According to DFT (r2SCAN), trigonal ScPd2ZnAl2 [P-3m1, no. 164] has an imaginary part of the interband dielectric function at 0.5 eV of 64, an imaginary part of the interband dielectric function at 0.75 eV of 56, an imaginary part of the interband dielectric function at 1 eV of 29, an imaginary part of the interband dielectric function at 1.25 eV of 24, an imaginary part of the interband dielectric function at 1.5 eV of 18 and an imaginary part of the interband dielectric function at 2 eV of 13. According to DFT (r2SCAN), tetragonal Ru5GaGe4 [P4/mmm, no. 123] has an imaginary part of the interband dielectric function at 0.5 eV of 34, an imaginary part of the interband dielectric function at 0.75 eV of 22, an imaginary part of the interband dielectric function at 1 eV of 13, an imaginary part of the interband dielectric function at 1.25 eV of 9.4, an imaginary part of the interband dielectric function at 1.5 eV of 9.7 and an imaginary part of the interband dielectric function at 2 eV of 13. At the DFT (r2SCAN) level, trigonal Fe7Co2 [P-3m1, no. 164] shows an imaginary part of the interband dielectric function at 3 eV of 15 and an imaginary part of the interband dielectric function at 5 eV of 5.9. At the DFT (r2SCAN) level, tetragonal YSc5Ni4 [P4/mmm, no. 123] shows an imaginary part of the interband dielectric function at 0.5 eV of 34, an imaginary part of the interband dielectric function at 0.75 eV of 27, an imaginary part of the interband dielectric function at 1 eV of 19, an imaginary part of the interband dielectric function at 1.25 eV of 15, an imaginary part of the interband dielectric function at 1.5 eV of 11 and an imaginary part of the interband dielectric function at 2 eV of 9.3.